DFT results

r2SCAN meta-GGA run on CsU2Se6 (space group Immm) (remark: the magnetic order is undecided) finished: magnetic moment per formula unit = 4.14 μB
HSE06 hybrid DFT run on NpAsTe (space group P4/nmm) (remark: other calculations of this phase find no net moment) finished: net magnetisation = 3.44 μB per formula unit
r²SCAN+rVV10 run on perovskite BaZrS3 (space group Pnma) finished: magnetic moment = 0.00 μB/formula unit
r2SCAN meta-GGA run on LaCe2YP4 (space group P2/m) finished: total spin moment = 1.71 μB/formula unit
r2SCAN meta-GGA run on LiPr2Zn16 (space group R3m) (remark: 4f moments left out) finished: magnetic moment = 0.00 μB/formula unit
DFT (PBE) run on Cs2Li3GaO4 (space group Ibam) finished: magnetic moment = 0.00 μB/formula unit
DFT (PBEsol) run on V2Fe3Al (space group P4/mmm) (remark: other calculations of this phase find no net moment) finished: magnetic moment = 0.75 μB per formula unit
r2SCAN meta-GGA run on MnNiRh2Ga2 (space group Immm) finished: total magnetic moment per formula unit = 4.98 μB
DFT (PBE) run on KAs4O6I (space group P6/mmm) finished: total spin moment = 0.00 μB per formula unit
r²SCAN+U run on IrV2O5 (space group P1) finished: M_tot per f.u. = 4.0 μB
AM05 run on Fe3Co3PdNi5 (space group Pmm2) (remark: another spin order may be lower) finished: net magnetic moment = 16.62 μB/formula unit
r2SCAN meta-GGA run on Ba2BiOsO6 (space group R-3) finished: net moment per formula unit = 0.00 μB
r²SCAN+rVV10 run on VMo2O8 (space group P-3m1) (remark: another spin order may be lower) finished: magnetic moment = 1.00 μB per formula unit
TASK run on Fe3Ga (space group Immm) finished: total spin moment per formula unit = 7.88 μB
HSE06 hybrid DFT run on NaSi2N3 (space group Cmc2_1) finished: magnetic moment = 0.00 μB per formula unit
SCAN run on Ba2Cu3O4Cl2 (space group I4/mmm) finished: net moment per formula unit = 1.00 μB
r²SCAN+U+rVV10 run on Rb3MoBr6 (space group P2_1/c) finished: total spin moment = 0.00 μB/formula unit
DFT (PBE) run on LaGd2O3Cl3 (space group Pmmn) finished: total magnetic moment per formula unit = 0.00 μB
r2SCAN meta-GGA run on Al2SiTe (space group Pna21) finished: net moment = 0.00 μB/formula unit
r2SCAN meta-GGA run on TmSc3O6 (space group P2_1/m) (remark: 4f moments left out) finished: magnetic moment = 0.00 μB per formula unit
r²SCAN+rVV10 run on ZnMnS2 (space group Pna21) finished: total magnetic moment = 0.00 μB per formula unit
r2SCAN meta-GGA run on MnVAlO4 (space group Imma) finished: total spin moment per formula unit = 0.00 μB
r2SCAN meta-GGA run on Fe3Co5 (space group P4/mmm) finished: net magnetisation = 18.18 μB per formula unit
r2SCAN meta-GGA run on alabandite (MnS) (remark: other calculations of this phase find no net moment) finished: total spin moment per formula unit = 4.99 μB